DFT results

Compound  Symmetry  Functional  Remark  Result
hexagonal Ag2O  P-3m1, trigonal  PBEsol  -  unit-cell volume 41.02 Å³; number of formula units Z 1; volume per atom 13.67 Å³
2H-AlP  -  GFN1-xTB (tight binding)  -  unit-cell volume (4 atoms) 86.02 Å³; volume per atom 21.50 Å³
Ni2AsTe2  P6_3/mmc, hexagonal  r²SCAN+rVV10  -  unit-cell volume 199.0 Å³; number of atoms in the cell 10
ScMnCo4  F-43m, cubic  PBEsol  -  unit-cell volume 297.5 Å³; number of atoms in the cell 24; volume per atom 12.40 Å³
Y2PtAgGa4  Amm2, orthorhombic  r²SCAN  -  unit-cell volume 298.4 Å³; number of atoms in the cell 16; volume per atom 18.65 Å³
RbTlF3  Fm-3m  r²SCAN  -  unit-cell volume 850.4 Å³; number of atoms in the cell 40
KBaSeI  P4/mmm  PET-OMAD-S (machine-learned potential)  -  unit-cell volume 152.1 Å³; number of atoms in the cell 4; volume per atom 38.02 Å³
Cu3Sn  P6_3/mmc, hexagonal  PBEsol  -  unit-cell volume (Z = 2) 111.3 Å³
Cu2Sb-type Mn2Sb  -  BEEF-vdW  -  unit-cell volume 106.9 Å³; number of formula units Z 2
AgMo3  P4/mmm, tetragonal  PET-MAD-S 1.6 (machine-learned potential)  doubtful: it relaxed to a cell whose proportions differ from the given one's by over 8%  unit-cell volume 64.79 Å³; number of atoms in the cell 4
Al2PAs  R3m, rhombohedral  RPBE  -  unit-cell volume (hexagonal axes) 272.0 Å³; number of formula units Z 3; volume per atom 22.67 Å³
ordered Hf0.5Ti0.5O2  I4_1md, tetragonal  TM  -  unit-cell volume (24 atoms) 276.2 Å³
LaPd3Sn2  C2/m, monoclinic  r²SCAN  -  unit-cell volume (36 atoms) 764.6 Å³
LiAl7V5S16  P1  r²SCAN+rVV10  -  unit-cell volume (29 atoms) 525.2 Å³
GaBSb2  P-4m2  PET-OMAD-S (machine-learned potential)  -  unit-cell volume (4 atoms) 90.88 Å³
Bi8Sb7PO32  P-1  r²SCAN  -  unit-cell volume 612.5 Å³; number of formula units Z 1
WAu2Ni2  C2/m  MACE-MPA-0 (machine-learned potential)  -  unit-cell volume (10 atoms) 145.8 Å³; volume per atom 14.58 Å³
CaYAl8  Cmmm, orthorhombic  PBE  -  unit-cell volume (20 atoms) 411.0 Å³; volume per atom 20.55 Å³
GeSi5N8  Pm  PBE  -  unit-cell volume 153.5 Å³; number of formula units Z 1; volume per atom 10.96 Å³
GeSiC  Ima2, orthorhombic  SOGGA  -  unit-cell volume (12 atoms) 158.9 Å³
L12 YTl3  -  WC  -  unit-cell volume 102.1 Å³; number of formula units Z 1
ordered PbS0.5Se0.5  Imma, orthorhombic  MACE-MPA-0 (machine-learned potential)  -  unit-cell volume 920.6 Å³; number of atoms in the cell 32
Ir4Sb4TeSe3  R3  mBEEF  -  unit-cell volume (hexagonal axes) 720.6 Å³; number of formula units Z 3
CaZnIn  C2/m, monoclinic  r²SCAN  -  unit-cell volume (Z = 4) 285.2 Å³